Calculated properties

## MnO5Se2 (C2/c)
r²SCAN+U results
vibrational entropy S_vib at T = 50 K: 22.4 J/(mol K)
vibrational entropy S_vib at T = 100 K: 62.4 J/(mol K)
vibrational entropy S_vib at T = 200 K: 135.2 J/(mol K)
vibrational entropy S_vib at T = 298 K: 192.8 J/(mol K)
vibrational entropy S_vib at T = 600 K: 312.8 J/(mol K)
vibrational entropy S_vib at T = 1000 K: 409.6 J/(mol K)

## Sr6AlIr2O12 (C2/m)
DFT-r2SCAN results
energy above the convex hull: 0.0 meV atom⁻¹
cohesive energy: 5.49 eV/atom
electronic density of states at the Fermi level N(E_F): 0.06 per eV per atom
Sommerfeld constant without mass enhancement: 2.7 mJ/(mol K²)
mass per unit volume: 6.65 g/cc
ΔE_f with SOC: -2.518 eV/atom

## Ca5Pb9MnSi9O33 (P-6)
r²SCAN+U results
isochoric molar heat capacity at 50 K: 268 J/(mol K)
isochoric molar heat capacity at 100 K: 524 J/(mol K)
isochoric molar heat capacity at 200 K: 849 J/(mol K)
isochoric molar heat capacity at 298 K: 1037 J/(mol K)
isochoric molar heat capacity at 600 K: 1282 J/(mol K)
isochoric molar heat capacity at 1000 K: 1368 J/(mol K)

## Mn2Pt3Zn (P4/mmm)
DFT-r2SCAN results
energy above the convex hull: 0.0 meV atom⁻¹
cohesive energy: 4.88 eV/atom
electronic density of states at the Fermi level N(E_F): 0.20 per eV per atom
Sommerfeld constant without mass enhancement: 2.76 mJ/(mol K²)
mass per unit volume: 14.51 g/cc
ΔE_f with SOC: -0.694 eV/atom

## AuPtScY (F-43m)
DFT-r2SCAN results
energy above the convex hull: 92 meV atom⁻¹
cohesive energy: 5.36 eV/atom
electronic density of states at the Fermi level N(E_F): 0.65 per eV per atom
Sommerfeld constant without mass enhancement: 6.12 mJ/(mol K²)
mass per unit volume: 10.73 g/cc
ΔE_f with SOC: -1.048 eV/atom

## LaPb2Ru2Sr (P4mm)
PBEsol+DMFT results
Sommerfeld coefficient γ: 13.608 mJ/(mol K²)

## Mg10Zn3In3 (P-62m)
DFT-r2SCAN results
energy above the convex hull: 72 meV atom⁻¹
cohesive energy: 1.85 eV/atom
electronic density of states at the Fermi level N(E_F): 0.33 per eV per atom
Sommerfeld constant without mass enhancement: 12.3 mJ/(mol K²)
mass per unit volume: 3.81 g/cc

## AsGaInSb (Pmm2)
PET-OMAD-S (machine-learned potential) results
lowest ω_opt(Γ) (< 0 if imaginary): 49.75 cm^-1
mean coefficient of linear thermal expansion at T = 300 K: 5.960 10⁻⁶/K
Grüneisen γ(300 K): 0.639
Cp (300 K): 95.72 J/(mol K)
S at 298.15 K: 158.76 J/(mol K)

## Te4Y3 (C2/m)
r²SCAN+rVV10 results
energy above the convex hull: 0.0 meV atom⁻¹
cohesive energy: 4.97 eV/atom
electronic density of states at the Fermi level N(E_F): 0.31 per eV per atom
Sommerfeld constant without mass enhancement: 5.11 mJ/(mol K²)
mass per unit volume: 5.68 g/cc
ΔE_f with SOC: -1.673 eV/atom

## InNiO3 (R3c)
PBEsol+DMFT results
Sommerfeld coefficient γ: 13.810 mJ/(mol K²)

## GaHPRb (P3m1)
DFT-r2SCAN results
vibrational entropy S_vib at T = 50 K: 18.4 J/(mol K)
vibrational entropy S_vib at T = 100 K: 45.6 J/(mol K)
vibrational entropy S_vib at T = 200 K: 85.6 J/(mol K)
vibrational entropy S_vib at T = 298 K: 114.4 J/(mol K)
vibrational entropy S_vib at T = 600 K: 172.0 J/(mol K)
vibrational entropy S_vib at T = 1000 K: 219.2 J/(mol K)

## Y3AlN (Pm-3m)
PET-OMAD-S (machine-learned potential) results
mean coefficient of linear thermal expansion at T = 300 K: 8.933 10⁻⁶/K
Grüneisen γ(300 K): 1.338
Cp (300 K): 113.90 J/(mol K)
S at 298.15 K: 147.05 J/(mol K)

## rock-salt NSc
PET-OMAD-S (machine-learned potential) results
mean coefficient of linear thermal expansion at T = 300 K: 7.877 10⁻⁶/K
Grüneisen γ(300 K): 1.643
Cp (300 K): 37.84 J/(mol K)
S at 298.15 K: 29.70 J/(mol K)
experimental value: linear thermal expansion coefficient 8.4 10⁻⁶/K (face-centred cubic, 293 to 1343 K), heat capacity 37.1 J/(mol K) (298.15 K), standard entropy 7.1 cal/(mol K) (298 K)

## BiIn3Te6 (P21/m)
PET-MAD, harmonic, on a structure that the potential relaxed and DFT didn't results
upper-to-lower edge frequency ratio of the lowest phonon band gap (machine-learning potential, 1 if no gap): 1
ZPE (MLIP): 17.5 meV atom⁻¹
S_vib (298 K, MLIP): 494 J/(mol K)

## ZrAlNi6 (P4/mmm), on the lattice of ZrCoNi6
PBEsol+DMFT results
Sommerfeld coefficient γ: 18.120 mJ/(mol K²)

## Pt3V (Pm-3m), pressure: 3 GPa
PBEsol+DMFT results
Sommerfeld coefficient γ: 39.132 mJ/(mol K²)

## CuS (Fm-3m)
PBEsol+DMFT results
Sommerfeld coefficient γ: 2.376 mJ/(mol K²)

## Ca2Pt7InP3 (I-4m2)
DFT-r2SCAN results
energy above the convex hull: 0.0 meV atom⁻¹
cohesive energy: 5.30 eV/atom
electronic density of states at the Fermi level N(E_F): 0.31 per eV per atom
Sommerfeld constant without mass enhancement: 9.6 mJ/(mol K²)
mass per unit volume: 12.31 g/cc
ΔE_f with SOC: -0.918 eV/atom

## La3RhRu (P21/c)
DFT-r2SCAN results
energy above the convex hull: 54 meV atom⁻¹
cohesive energy: 5.17 eV/atom
electronic density of states at the Fermi level N(E_F): 0.53 per eV per atom
Sommerfeld constant without mass enhancement: 6.20 mJ/(mol K²)
mass per unit volume: 7.51 g/cc

## GeTa2 (I4/mcm)
PET-OMAD-S (machine-learned potential) results
lowest ω_opt(Γ) (< 0 if imaginary): 96.50 cm^-1
mean coefficient of linear thermal expansion at T = 300 K: 7.416 10⁻⁶/K
Grüneisen γ(300 K): 1.833
Cp (300 K): 71.70 J/(mol K)
S at 298.15 K: 104.43 J/(mol K)

## Ir5Ni (P4/mmm)
PBEsol+DMFT results
Sommerfeld coefficient γ: 15.372 mJ/(mol K²)

## Al2Cu3O6Sc (C2/m)
PET-OMAD-S (machine-learned potential) results
mean coefficient of linear thermal expansion at T = 300 K: 6.008 10⁻⁶/K
Grüneisen γ(300 K): 0.991
Cp (300 K): 223.3 J/(mol K)
S at 298.15 K: 221.8 J/(mol K)

## Au3BiCo2In2 (Pmm2), pressure: 12 GPa
PBEsol+DMFT results
Sommerfeld coefficient γ: 35.192 mJ/(mol K²)

## YRu3B2 (P6/mmm), element: Y
a learned potential, harmonic, on a structure that the potential relaxed and DFT didn't results
upper-to-lower edge frequency ratio of the lowest phonon band gap (machine-learning potential, 1 if no gap): 1.08
ZPE (MLIP): 50.2 meV atom⁻¹
S_vib (298 K, MLIP): 157.2 J/(mol K)
Y phonon band center (MLIP): 128 cm^-1
1D u_rms (Y, 298 K, ML potential): 0.103 angstrom